Compound	Symmetry	Case	Method	Remark	Result
Cd0.3125Mg0.6875S0.5625Te0.4375/CdS0.25Se0.625Te0.125 on CdSe(001)	-	-	HSE06 with spin–orbit coupling	-	barrier height for electrons going from the first layer to the second layer -0.949 eV; barrier height for holes going from the first layer to the second layer -0.013 eV; calculated band gap Eg of the first layer 2.287 eV; calculated band gap Eg of the second layer 1.325 eV
hexagonal Y₃CuGeSe₇	P6₃, #173	Cu vacancy	DD-RSH-CAM	further charges may be stable	(+/-) level relative to the valence band maximum 0.43 eV; (+/-) level's depth below the conduction band minimum 1.89 eV